Simulation summary

Formula, Symmetry, Theory, Remark, Result
Heusler Ru2TiSn, No. 225, BLYP, -, volume of the unit cell (16 atoms) 260.3 Å³
ZnPdSe2, No. 131, r²SCAN, -, volume of the unit cell (Z = 2) 179.6 Å³
Zr3Pt2, No. 164, PBEsol, -, volume of the unit cell (5 atoms) 104.4 Å³
GeC, No. 194, LDA, -, volume of the unit cell 61.15 Å³; number of formula units Z 2
antiperovskite Fe3SnN, -, r²SCAN, -, volume of the unit cell 59.95 Å³; number of formula units Z 1
Zr2Co, I4/mmm, PET-OMat-S (machine-learned potential), -, volume of the unit cell (6 atoms) 110.0 Å³; volume per atom 18.34 Å³
CsFeAlH6, C2/m, r²SCAN+rVV10, -, volume of the unit cell (Z = 2) 250.4 Å³
Au3Ag7, No. 12, r²SCAN, -, volume of the unit cell 346.8 Å³; number of formula units Z 2; volume per atom 17.34 Å³
2H-WSe2, No. 194, PBE+D3(BJ), -, volume of the unit cell 119.2 Å³; number of formula units Z 2; volume per atom 19.87 Å³
GaAlSb2, No. 160, PBE+D3(BJ), -, volume of the unit cell (hexagonal axes) 349.8 Å³; number of formula units Z 3
K3NaC4N4, No. 42, r²SCAN, -, volume of the unit cell 998.8 Å³; number of atoms in the cell 48; volume per atom 20.81 Å³
CdHg2Se2Te, No. 36, Stillinger-Weber (force field), -, volume of the unit cell (Z = 4) 716.4 Å³
SrInAlTe4, I222, r²SCAN, -, volume of the unit cell (Z = 2) 491.3 Å³; volume per atom 35.09 Å³
SnSi4Ge5, No. 8, GFN1-xTB (tight binding), -, volume of the unit cell 478.0 Å³; number of formula units Z 2
Mg4Pd12B, Im-3m, r²SCAN, -, volume of the unit cell (34 atoms) 504.9 Å³; volume per atom 14.85 Å³
TiSnS4, P-3m1, optB88-vdW, -, volume of the unit cell (6 atoms) 129.5 Å³; volume per atom 21.59 Å³
HgIrCl6, No. 5, vdW-DF-cx, doubtful, volume of the unit cell (16 atoms) 394.4 Å³
Na2IrO3, No. 12, SevenNet-l3i5 (machine-learned potential), -, volume of the unit cell (24 atoms) 282.5 Å³
YTh3N4, No. 221, PBEsol, -, volume of the unit cell (Z = 1) 130.5 Å³; volume per atom 16.31 Å³
Gd4Sc2O9, No. 12, r²SCAN, -, volume of the unit cell (Z = 2) 401.4 Å³
Nb3W5, No. 25, HSE06, -, volume of the unit cell (Z = 1) 133.8 Å³
KBaSF, No. 129, r²SCAN+D4, -, volume of the unit cell (8 atoms) 202.7 Å³
Ba3Sc4O9, No. 148, r²SCAN+rVV10, -, volume of the unit cell (hexagonal axes) 684.4 Å³; number of formula units Z 3
Cs2SnSiO4, No. 164, PBEsol, -, volume of the unit cell 130.7 Å³; number of formula units Z 1
Ge2Sn3S4Se6, No. 156, rVV10, -, volume of the unit cell 363.3 Å³; number of formula units Z 1; volume per atom 24.22 Å³
B4PBiSb2, No. 160, rSCAN, -, volume of the unit cell (hexagonal axes) 411.0 Å³; number of formula units Z 3
AuBi, P4/mmm, SevenNet-l3i5 (machine-learned potential), -, volume of the unit cell (2 atoms) 48.91 Å³
CsTaN2, I-42d, r²SCAN+rVV10, -, volume of the unit cell 334.9 Å³; number of atoms in the cell 16
Ba3BiAsS8, P3m1, HSE06, -, volume of the unit cell 372.1 Å³; number of formula units Z 1
SiGe, No. 156, Tersoff (force field), -, volume of the unit cell 170.2 Å³; number of formula units Z 4; volume per atom 21.28 Å³
AlGaN2, P3m1, BLYP, -, volume of the unit cell (4 atoms) 46.50 Å³
Ac2HfTe5, No. 62, r²SCAN, -, volume of the unit cell 1051 Å³; number of atoms in the cell 32; volume per atom 32.84 Å³